FeAt3O9 [P6_3]
functional: r2SCAN meta-GGA
⟨V_Bader⟩(Fe): 7.5 Å³
⟨V_Bader⟩(At): 15.8 Å³
⟨V_Bader⟩(O): 14.2 Å³